Simulation summary

PET-OMat-S (machine-learned potential) gives hexagonal Ta3Nb2VN6 [P-6] a unit cell volume of 135.6 Å³, a number of atoms in the cell of 12 and a volume per atom of 11.30 Å³.